Simulation summary

r²SCAN predicts that the TaPd3/GaN(000-1) contact has an interface energy E_int of 0.97 J m⁻².